Q: What does DFT-HSE06 give for an interstitial nitrogen atom (N_i) in melt-quenched amorphous titanium-oxygen (33.3 at.% Ti and 66.7 at.% O) (remark: this method missed its lab check; a learned potential made the glass)?
A: The standard deviation over sites of the vertical charge transition level above the VBM, charge -3 to -2 is 0.15 eV.

Task: estimate the DFT-HSE06 result for arsenic on the silicon site (AsSi) in melt-quenched amorphous lanthanum-silicon-oxygen (18.2 at.% La, 18.2 at.% Si and 63.6 at.% O) (remark: this method missed its lab check; a learned potential made the glass).
Answer: standard deviation over sites of the vertical charge transition level above the VBM, charge 0 to +1 0.51 eV, standard deviation over sites of the vertical charge transition level above the VBM, charge 0 to -1 0.54 eV and standard deviation over sites of the vertical charge transition level above the VBM, charge -1 to 0 0.39 eV

Task: estimate the DFT-HSE06 result for As on O's site in amorphous HfSiO4 (remark: this method missed its lab check; a learned potential made the glass).
Answer: standard deviation over sites of the vertical charge transition level above the VBM, charge +1 to 0 0.38 eV, standard deviation over sites of the vertical charge transition level above the VBM, charge 0 to +1 0.28 eV, standard deviation over sites of the vertical charge transition level above the VBM, charge 0 to -1 0.37 eV and standard deviation over sites of the vertical charge transition level above the VBM, charge -1 to 0 0.67 eV

Q: What does DFT-HSE06 give for interstitial O in amorphous In2O3 (remark: this method missed its lab check; a learned potential made the glass; often inside a band)?
A: The standard deviation over sites of the vertical charge transition level above the VBM, charge +1 to 0 is 0.22 eV.

Task: estimate the DFT-HSE06 result for nickel on the indium site (NiIn) in melt-quenched amorphous indium-gallium-zinc-oxygen (14.3 at.% In, 14.3 at.% Ga, 14.3 at.% Zn and 57.1 at.% O) (remark: this method missed its lab check; a learned potential made the glass; often inside a band).
Answer: standard deviation over sites of the vertical charge transition level above the VBM, charge 0 to -1 0.27 eV

Q: What does DFT-HSE06 give for cobalt on the tantalum site (CoTa) in melt-quenched amorphous tantalum-oxygen (28.6 at.% Ta and 71.4 at.% O) (remark: this method missed its lab check; a learned potential made the glass; only 3 of 6 sites gave a value)?
A: The standard deviation over sites of the vertical charge transition level above the VBM, charge -1 to 0 is 0.18 eV and the standard deviation over sites of the vertical charge transition level above the VBM, charge -2 to -1 is 0.13 eV.